Computed values

| Crystal | Symmetry | Functional | Result |
|---|---|---|---|
| monoclinic HfCu2S3 | P21/m | r2SCAN+rVV10 | electron effective mass along [010] 0.34 m0; effective mass of electrons at an angle of 7° to the crystallographic c axis 1.1 m0; effective mass of conduction electrons along a direction inclined 7° to the reciprocal lattice vector a* 6.7 m0 |
| Rb2KNi2F7 | I4/mmm | r2SCAN+U | electron effective mass in the ab plane 3.0 m0 |
| hexagonal BaCsSb | P63/mmc | r2SCAN+rVV10 | electron effective mass in the ab plane 0.37 m0; conduction-band effective mass along c 0.24 m0 |
| Bi2Hg3S2Cl8 | C2/m | r2SCAN+rVV10 | electron effective mass along [010] 0.82 m0; effective mass of conduction electrons along a direction inclined 9° to the reciprocal lattice vector a* 1.6 m0; effective mass of electrons at an angle of 9° to the crystallographic c axis 3.0 m0 |
| monoclinic Fe2MnBr8 | C2/m | r2SCAN+U+rVV10 | electron effective mass along [010] 9.5 m0; conduction-band effective mass along c 19 m0 |
| Ba2MnSe3 | Cmcm | r2SCAN+rVV10 | electron effective mass m_e* along the a direction 0.41 m0; electron effective mass along [010] 0.70 m0; conduction-band effective mass along c 0.74 m0 |
| monoclinic KMoO8P2 | P21/c | r2SCAN+U | conduction-band effective mass along c 35 m0; electron effective mass along [010] 44 m0 |
| Cu2ZnSiSe2S2 | Fmm2 | r²SCAN | electron effective mass along [010] 0.19 m0; electron effective mass m_e* along the a direction 0.20 m0; conduction-band effective mass along c 0.24 m0 |
| tetragonal CdLaAsO | P4/nmm | r²SCAN | electron effective mass in the ab plane 0.55 m0; conduction-band effective mass along c 0.51 m0 |
| orthorhombic TiLa3O4Cl5 | Pnma | r²SCAN | electron effective mass along [010] 1.1 m0; conduction-band effective mass along c 9.0 m0 |
| orthorhombic VSrTlO4 | P212121 | r²SCAN | electron effective mass m_e* along the a direction 2.9 m0; electron effective mass along [010] 3.9 m0; conduction-band effective mass along c 6.2 m0 |
| Sb2XeF12 | P21 | r2SCAN+rVV10 | effective mass of conduction electrons along a direction inclined 4° to the reciprocal lattice vector a* 3.7 m0; electron effective mass along [010] 7.0 m0; effective mass of electrons at an angle of 4° to the crystallographic c axis 9.6 m0 |
| rhombohedral RuY3O6 | R-3 | r²SCAN | electron effective mass in the ab plane 7.5 m0; conduction-band effective mass along c 8.7 m0 |
| monoclinic MoBaTeO5F2 | P21/c | r²SCAN | conduction-band effective mass along c 2.2 m0; electron effective mass along [010] 5.0 m0; m_e* (⊥ bc) 20 m0 |
| monoclinic URh2Rb2Se6 | C2/m | r2SCAN+rVV10 | effective mass of electrons at an angle of 8° to the crystallographic a axis 0.89 m0; electron effective mass along [010] 1.4 m0; m_e* at 8° from the ab-plane normal 3.9 m0 |
| CaGa4S7 | Pmn21 | r²SCAN | electron effective mass m_e* along the a direction 0.25 m0; conduction-band effective mass along c 0.71 m0; electron effective mass along [010] 1.3 m0 |